Computed values

Ac (actinium) (space group #225) / r2SCAN / ε_2^inter(3 eV): 13 / ε_2^inter(5 eV): 1.8
amorphous Co74B19C7 / r2SCAN (remark: a learned potential made the glass; this method failed its lab check) / vibrational thermal conductivity at 300 K: 0.88 W/(m K)
Se2Br (space group #12) / rev-vdW-DF2 / Hill shear modulus: 10.52 GPa / isotropic Young's modulus in the Voigt–Reuss–Hill (VRH) scheme: 27.12 GPa / Poisson's ratio from the Hill-averaged bulk and shear moduli: 0.290
Mg5TiO4(BO3)2 (space group #26) / r2SCAN / calculated direct gap E_g^dir: 1.04 eV
K4BiF (space group #63) / r²SCAN+rVV10 shifted to the HSE06 gap / calculated absorption edge offset above E_g: 0.28 eV / direct-transition absorption onset at α = 10 × 10⁴ cm⁻¹: 1.80 eV / 589 nm absorption coefficient due to k-conserving transitions: 23 per μm / ideal solar cell efficiency for a 0.5 μm thick absorber with direct absorption only: 20.5 %
Al4SiC4 (space group #186), aluminum 2p3/2 core state / HSE06 / binding energy below the valence band edge: 72.19 eV
La4Zr3O12 (space group #1), substitutional nickel impurity at the zirconium site, 1a (0.84, 0.7, 0.46) / r²SCAN with HSE06 band edges / (4+/3+) charge transition level below the CBM: 4.96 eV / (3+/1+) charge transition level above the VBM: 1.11 eV / (3+/1+) charge transition level below the CBM: 4.36 eV / (1-/2-) charge transition level above the VBM: 2.10 eV / (1-/2-) charge transition level below the CBM: 3.37 eV
ZnNi5 (space group #191) / LDA / calculated E_gap: 0.00 eV
Zn(IO3)2 (space group P21) / r2SCAN (remark: signs depend on the cell's orientation) / lattice-mediated part of the Pockels coefficient r22: -5.45 pm/V / lattice-mediated part of the Pockels coefficient r43: -3.96 pm/V / lattice-mediated part of the Pockels coefficient r61: -3.56 pm/V / lattice-mediated part of the Pockels coefficient r32: -3.31 pm/V / lattice-mediated part of the Pockels coefficient r12: -2.54 pm/V / lattice-mediated part of the Pockels coefficient r63: -0.61 pm/V
MnNi2Rh (space group #123) / r2SCAN / net magnetic moment μ: 1.34 μ_B/atom
SrCaPb (space group #62), temperature: 300 K / r2SCAN / lattice heat conductivity: 1.4 W/(m K) / lattice thermal conductivity κ_pure of isotopically pure material: 1.4 W/(m K) / κ_L at 100 nm grain size: 1.0 W/(m K) / phononic thermal diffusivity: 1.2 mm²/s / isochoric volumetric heat capacity: 1.13 MJ/(m³ K) / anharmonic linewidth/frequency (heat-capacity-weighted, %): 1.6
ordered In0.6Ga0.4As0.8Sb0.2 (space group #160), substitutional germanium impurity at the gallium site (site 2 of 2), 1/8 substitution / r2SCAN / length of lattice vector a: 4.281 angstrom / cell parameter along the c axis: 52.26 angstrom / average distance from the dopant site to its 4 nearest neighbors: 2.570 angstrom / volume change per atom: 0.607 %